DFT results

When V2SiO4 (space group Fd-3m) is calculated with r2SCAN+U (remark: not an altermagnet), the spin polarisation of a current along its best direction is 0.00 %, the largest altermagnetic splitting is 0.00 eV and the mean altermagnetic splitting is 0.000 eV.
When Ni2Gd2O5 (space group P4/mmm) is calculated with r2SCAN+U (remark: not an altermagnet), the spin polarisation of a current along its best direction is 0.00 %, the largest altermagnetic splitting is 0.00 eV and the mean altermagnetic splitting is 0.000 eV.